First-principles data

crystal & symmetry & functional & Weiss constant θ [K] \\
\hline
MnAsO4·H2O & C2/c & r²SCAN+U & -11 \\
VS2Br2 & P-1 & r²SCAN+rVV10 & -441 \\
Fe(SCN)$_{2}$ & C2/m & r²SCAN+rVV10 & -60 \\
Cs$_{3}$KRu$_{2}$O$_{8}$ & P-3m1 & r2SCAN & -17 \\
TlPdI$_{2}$Br$_{6}$ & P1 & r²SCAN+rVV10 & -104 \\
Ca$_{3}$CrTa$_{3}$N$_{8}$ & R-3m & r2SCAN & -102 \\
Ag$_{2}$PdCr$_{2}$O$_{6}$ & C2/m & r²SCAN+U & -33 \\
CaGeIrO$_{6}$ & P-31c & r2SCAN & -354 \\
K3MoF6 & Fm-3m & r²SCAN+U & -0.91 \\
MgCoSn & P4/nmm & r2SCAN & -295 \\
Rb$_{3}$Fe$_{2}$I$_{8}$ & P1 & r²SCAN+U+rVV10 & -57 \\
BaTi$_{3}$(BO$_{3}$)$_{4}$ & C2 & r²SCAN+U & -5.4 \\